Formula; Symmetry; System; Theory; Formation energy (EF = Eg/2) [eV]
GaAgS2; Pna2_1; S vacancy defect, lattice site 4a (0.1 0.14 0.61), growth environment most favourable for its incorporation; r²SCAN with HSE06 band edges; 1.75